With r2SCAN+rVV10, we obtain for GaGeSb (P3̄m1) (300 K) (remark: metallic, and in good metals electrons carry most of the heat; the lattice part leaves out scattering by electrons, so may be too high) an a-axis lattice thermal conductivity of a single 100 nm grain of 11 W/m·K, a single-grain lattice thermal conductivity κ_l (b axis, 100 nm grain) of 11 W/m·K and a lattice contribution to the thermal conductivity along c within one grain of size 100 nm of 7.0 W/m·K.
Calculations on Y3NiGaS7 (P63) with HSE06 hybrid DFT yield a theoretical energy band gap of 2.9 eV.
Calculations on PtSbTe (Pmn2₁) with DFT (PBEsol) yield a lowest optical-branch frequency at the BZ center (negative for an imaginary mode) of 59.76 1/cm.
With Boltzmann equation in r2SCAN, we obtain for LaIr₄Ge₃P₉ (R3) (temperature: 300) a lattice thermal conductivity (κ_xx + κ_yy + κ_zz)/3 at 300 K in r2SCAN of 17.4 W/m·K, a 300 K lattice thermal conductivity (LTC) in the lowest-κ direction from r2SCAN Boltzmann transport calculations of 16.83 W/m·K, a max/min LTC anisotropy at 300 K (DFT-r2SCAN + BTE) of 1.10, a r2SCAN average phonon linewidth-to-frequency ratio at 300 K of 0.3 % and a fraction of the phonon thermal conductivity carried by interband tunneling at 300 K (r2SCAN BTE) of 0.57 %.